Simulation summary

Q: What does r²SCAN give for NiPd₄Au₃ [No. 139]?
A: The energy above hull (E_hull) is 38 meV per atom, the energy of cohesion is 3.96 eV/atom, the density of states at the Fermi energy is 0.60 per eV per atom, the bare electronic specific heat coefficient γ is 11.20 mJ/(mol K²), the volumetric mass density is 14.41 g/cc and the DFT+SOC formation energy is -0.058 eV/atom.

Task: estimate the r²SCAN result for Ni₃PdCu [No. 12].
Answer: energy above hull (E_hull) 81 meV per atom, energy of cohesion 4.36 eV/atom, density of states at the Fermi energy 0.96 per eV per atom, bare electronic specific heat coefficient γ 11.35 mJ/(mol K²) and volumetric mass density 9.84 g/cc

Q: What does r²SCAN give for AcNpPO2 [Cmcm]?
A: The energy above hull (E_hull) is 6 meV per atom, the energy of cohesion is 6.30 eV/atom, the density of states at the Fermi energy is 0.007 per eV per atom, the bare electronic specific heat coefficient γ is 0.080 mJ/(mol K²), the volumetric mass density is 9.06 g/cc and the DFT+SOC formation energy is -2.914 eV/atom.

Task: estimate the r²SCAN result for LaRuIrP₂ [No. 119].
Answer: energy above hull (E_hull) 27 meV per atom, energy of cohesion 5.95 eV/atom, density of states at the Fermi energy 0.34 per eV per atom, bare electronic specific heat coefficient γ 4.00 mJ/(mol K²), volumetric mass density 9.10 g/cc and DFT+SOC formation energy -1.121 eV/atom